When PbMgSeTe [R3m] is calculated with GGA-PBEsol, the lowest zone-centre optic mode frequency (negative when imaginary) is 64.54 cm^-1, the average linear thermal expansion coefficient at room temperature is 17.87 ×10⁻⁶ K⁻¹, the basal-plane linear expansion coefficient α⊥ at room temperature is 17.47 ×10⁻⁶ K⁻¹, the linear expansion coefficient α∥c at room temperature is 18.66 ×10⁻⁶ K⁻¹, the mode-averaged Grüneisen parameter at room temperature is 1.863 and the heat capacity at room temperature under constant pressure is 100.04 J/(mol K).